Formula & Space group & System & Method & Result \\
\hline
Sc₂Re₃Fe & P6₃/mmc & - & r²SCAN & mass density 11.78 g/cm^3; energy relative to competing phases 22 meV/atom; E_coh per atom 6.20 eV/atom; DOS at the Fermi level 0.67 per eV per atom \\
RbFeAs & P4/nmm & - & r²SCAN & magnetization M 0.00 μ_B/atom \\
Na2SrGeO4 & Cmc21 & - & G0W0 with spin-orbit coupling & computed band gap 6.18 eV \\
wolframite-type magnesium tungstate & - & - & r2SCAN with independent particles and HSE06's gap & high-frequency dielectric constant ε_∞ in the independent-particle approximation 4.40; Abbe number 28.7; spread in the absorption edge across light polarizations 0.22 eV; maximum theoretical power conversion efficiency (PCE) of a solar absorber layer 500 nm thick 0.0 %; α at λ = 589 nm 0.00 per μm \\
MgAl₂S₄ (magnesium thioaluminate) & Fd-3m & - & PET-OMat-S (machine-learned potential) & formation energy from the elements -1.19 eV/atom \\
TiW3Al2C2 & P3m1 & - & revPBE & volume per atom 13.5 Å³ per atom \\
Na2ZnGeSe4 & I-42m & - & PET-MAD, quasi-harmonic to first order (on a structure that the potential relaxed and DFT didn't) & α_L (directional avg., 300 K, ML potential) 34.5 ×10⁻⁶ K⁻¹; average Grüneisen parameter at room temperature from a machine-learning potential 1.75; linear thermal expansion coefficient along the a axis at room temperature from a machine-learning potential 48.4 ×10⁻⁶ K⁻¹; α_b (300 K, MLIP) 48.4 ×10⁻⁶ K⁻¹; thermal expansion coefficient along the c axis at room temperature from a machine-learned potential 6.8 ×10⁻⁶ K⁻¹ \\
TaNbS₂Se₂ & - & atomically thin sheet, +2% uniaxial strain along the shortest lattice vector & GGA-PBEsol & a-axis lattice constant 3.446 Å; lattice parameter b 5.822 Å; mean nearest-neighbor separation 2.499 Å; vertical distance between the top and bottom atoms 3.372 Å; minimum first-shell distance around Ta 2.449 Å; first-shell Ta bond distance (max.) 2.590 Å \\